Within r2SCAN, ZrTi2NiPd3As4 (space group Pm) is found to have a magnitude of e²qQ/h at the Ni site of 11.9 MHz and a maximum nickel nuclear quadrupole resonance (NQR) frequency of 5.96 MHz.

EuGe(BO3)2 (space group R-3) was studied in r2SCAN, where its heat of formation equals -2.6 eV per atom.

Within an optimally tuned hybrid (PBE-based, with a spin-orbit correction), Ag2BeSnS4 (space group I-4) is found to have a theoretical optimally tuned hybrid-functional separation between the lowest direct gap and the fundamental gap of 0.00 eV.

Ni3O4 (space group Cmmm) was studied in r²SCAN+U, where its bulk modulus equals 165 GPa.